First-principles data

TmBi2O4Br (P4/mmm, #123) by PBEsol+U → unit cell volume 134.8 Å³, number of atoms in the cell 8
PbTi4O9 (C2, #5) by DFT-PBEsol → unit cell volume (28 atoms) 377.0 Å³
CaCoAuGe2 (F222, #22) by DFT-r2SCAN (remark: doubtful) → unit cell volume 369.4 Å³, number of formula units Z 4, volume per atom 18.47 Å³
HgBr2 (R-3m, #166) by vdW-DF → unit cell volume (hexagonal axes, 9 atoms) 281.1 Å³
W3Ta5 (Cmm2, #35) by EAM (force field) → unit cell volume (16 atoms) 273.4 Å³
WMoS4 (P-6m2) by r2SCAN+rVV10 → unit cell volume (6 atoms) 108.4 Å³
MgCdPtO4 (Imma) by DFT-r2SCAN → unit cell volume 340.5 Å³, number of atoms in the cell 28
ordered TaW0.5Mo0.5S4 (Pmm2, #25) by r2SCAN+D3(BJ) → unit cell volume (12 atoms) 224.2 Å³